[PBEsol] Mo6Co7 in R-3m: conventional cell volume (hexagonal axes) = 478.2 Å³, number of formula units Z = 3